V$_{5}$NbC$_{2}$N$_{4}$ (Amm2, No. 38) by optB86b-vdW → density of states within about 0.4 eV of the Fermi energy 0.367 states/eV per atom
NiAl3 (Pnma), Cd substituting for Al (3-fold site), 1 in 24 by r²SCAN+SOC → density of states within about 0.4 eV of the Fermi energy 0.282 states/eV per atom
TaO (Fm-3m) by DFT-PBEsol → density of states within about 0.4 eV of the Fermi energy 0.644 states/eV per atom
intermetallic LaPt$_{4}$Zn (Cmmm, No. 65) by vdW-DF3-opt2 → density of states within about 0.4 eV of the Fermi energy 0.430 states/eV per atom
Y10Ga3As3 (P-62m), Hf substituting for Y (8-fold site), 10% Hf by rev-vdW-DF2 → density of states within about 0.4 eV of the Fermi energy 0.781 states/eV per atom
intermetallic Nb$_{2}$Al (I4/mcm, No. 140) by MS-B86bl → density of states within about 0.4 eV of the Fermi energy 0.702 states/eV per atom
intermetallic Cu$_{3}$Ag$_{2}$Cd (Cmmm, No. 65) by rMS-RPBEl → density of states within about 0.4 eV of the Fermi energy 0.288 states/eV per atom
Ca2Pt4NiGe3 (P-4m2), neutral Ca vacancy, 30-atom cell by DFT (LDA) → density of states within about 0.4 eV of the Fermi energy 0.633 states/eV per atom
tantalum disulfide (TaS$_{2}$) (R$\bar{3}$m, No. 166), lithium substitutional on tantalum (LiTa), 1 in 8 by DFT-r2SCAN (remark: doubtful) → density of states within about 0.4 eV of the Fermi energy 0.324 states/eV per atom
intermetallic Y$_{2}$PdGa$_{7}$ (P4mm, No. 99), neutral vacant yttrium site (VY) (next to 16 Ga), 30-atom cell by HSEsol → density of states within about 0.4 eV of the Fermi energy 0.268 states/eV per atom
Ni3Ti-type TiPt$_{3}$, rhodium substitutional on titanium (RhTi) (site 2 of 2), 1 in 12 by DFT-PBEsol → density of states within about 0.4 eV of the Fermi energy 0.670 states/eV per atom, spin polarisation near the Fermi level -4.46 %
TaMo2WN4 (Amm2) by SCAN → density of states within about 0.4 eV of the Fermi energy 0.410 states/eV per atom
InGaAlSbP$_{4}$ (Pm, No. 6) by DFT-PBEsol → density of states within about 0.4 eV of the Fermi energy 0.150 states/eV per atom, highest Γ-point phonon frequency of the simulation cell 399.9 1/cm
TiNbMo14 (Cmmm) by DFT-r2SCAN → density of states within about 0.4 eV of the Fermi energy 0.548 states/eV per atom
HfTiSeTe3 (Pm) by rev-vdW-DF2 → density of states within about 0.4 eV of the Fermi energy 0.434 states/eV per atom
intermetallic TiW (R3, No. 146), niobium substitutional on titanium (NbTi) (12-fold site), 1 in 16 by MVS → density of states within about 0.4 eV of the Fermi energy 0.825 states/eV per atom